Computed values

[r²SCAN] CuAu-I-type platinum manganese: thermal expansion at 300 K (a) = 12.9 ppm/K, thermal expansion at 300 K (b) = 12.9 ppm/K, thermal expansion at 300 K (c) = 5.6 ppm/K